Computed values

Q: What does r2SCAN+rVV10 give for C26H28CoF2N4O10 (P-1)?
A: The shortest C–C distance is 1.38 Å and the dNN(Co–O) is 2.05 Å.

Task: estimate the r2SCAN+rVV10 result for C18H36B20Cu2 (P-1).
Answer: dNN(C–H) 1.08 Å, dNN(B–H) 1.18 Å, shortest C–C distance 1.39 Å and dNN(Cu–C) 1.91 Å

Task: estimate the r2SCAN result for Nb1 O6 Rb1 Te1 (Imma).
Answer: dNN(Te–O) 1.90 Å, dNN(Nb–O) 1.95 Å and dNN(Rb–O) 3.17 Å

Q: What does r2SCAN give for In3 K3 O8 Ru1 (R-3m)?
A: The dNN(Ru–O) is 2.04 Å, the dNN(In–O) is 2.19 Å and the dNN(K–O) is 2.71 Å.

Task: estimate the r2SCAN result for La1 O6 Pb2 Sb1 (R-3).
Answer: dNN(Sb–O) 2.00 Å, dNN(La–O) 2.41 Å and dNN(Pb–O) 2.52 Å

Q: What does r2SCAN give for Au4 Si2 Sr1 (Cmmm)?
A: The shortest Si–Si distance is 2.47 Å, the dNN(Au–Si) is 2.50 Å and the dNN(Sr–Au) is 3.21 Å.

Q: What does r2SCAN give for Hf2Cr3Si4 (P21/c)?
A: The dNN(Cr–Si) is 2.40 Å and the dNN(Hf–Si) is 2.65 Å.

Task: estimate the r2SCAN result for Ag1 Ru1 Sc4 (P4/mmm).
Answer: dNN(Sc–Ru) 2.76 Å and dNN(Sc–Ag) 2.96 Å

Q: What does r2SCAN give for ScZrAu2Ga2 (P-6m2)?
A: The dNN(Au–Ga) is 2.56 Å, the dNN(Zr–Ga) is 2.89 Å and the dNN(Sc–Au) is 2.93 Å.

Q: What does r2SCAN give for Co8 Mn1 Sc3 (R3m)?
A: The shortest Co–Co distance is 2.38 Å, the dNN(Sc–Co) is 2.75 Å and the dNN(Mn–Co) is 2.80 Å.

Task: estimate the r2SCAN result for SrAu2ZnIn (I-4m2).
Answer: dNN(Au–In) 2.74 Å, dNN(Au–Zn) 2.74 Å and dNN(Sr–Au) 3.37 Å

Q: What does r2SCAN+U+rVV10 give for Cl5 Mo1 (P-1)?
A: The dNN(Mo–Cl) is 2.27 Å.

Task: estimate the r2SCAN result for Cu1 Pd1 Si1 (P4/nmm).
Answer: dNN(Pd–Si) 2.38 Å and dNN(Cu–Si) 2.43 Å

Q: What does r2SCAN give for Cu2 Nd1 O2 Tb1 Te2 (P4mm)?
A: The dNN(Tb–O) is 2.28 Å, the dNN(Nd–O) is 2.35 Å and the dNN(Cu–Te) is 2.64 Å.

Task: estimate the r2SCAN result for Al1 Hf3 Ru4 (R-3m).
Answer: dNN(Hf–Ru) 2.65 Å and dNN(Ru–Al) 2.73 Å

Task: estimate the r2SCAN result for Ca6 O1 Sn2 (P-3m1).
Answer: dNN(Ca–O) 2.39 Å and dNN(Ca–Sn) 3.46 Å

Task: estimate the r2SCAN+rVV10 result for Ge1 Mg1 S3 (P21/c).
Answer: dNN(Ge–S) 2.21 Å and dNN(Mg–S) 2.49 Å

Task: estimate the r2SCAN result for H5 Na3 Pd1 (P4/mbm).
Answer: dNN(Pd–H) 1.63 Å and dNN(Na–H) 2.31 Å

Task: estimate the r2SCAN result for O11 P2 W2 (Pnma).
Answer: dNN(P–O) 1.49 Å and dNN(W–O) 1.69 Å

Task: estimate the r2SCAN+rVV10 result for Ag1 K2 P1 Se4 (Fddd).
Answer: dNN(P–Se) 2.22 Å, dNN(Ag–Se) 2.70 Å and dNN(K–Se) 3.31 Å

Task: estimate the r2SCAN+rVV10 result for Hg4ZnTe5 (R3m).
Answer: dNN(Zn–Te) 2.64 Å and dNN(Hg–Te) 2.81 Å

Task: estimate the r2SCAN result for Au1 Ge3 La1 (Cmcm).
Answer: dNN(Au–Ge) 2.51 Å, shortest Ge–Ge distance 2.62 Å and dNN(La–Ge) 3.36 Å

Q: What does r2SCAN give for N1 Ti1 Zr1 (Pmmn)?
A: The dNN(Ti–N) is 2.06 Å and the dNN(Zr–N) is 2.26 Å.

Q: What does r2SCAN+rVV10 give for Cl10 N1 Rb3 Ta2 (I4/mmm)?
A: The dNN(Ta–N) is 1.85 Å, the dNN(Ta–Cl) is 2.39 Å and the dNN(Rb–Cl) is 3.31 Å.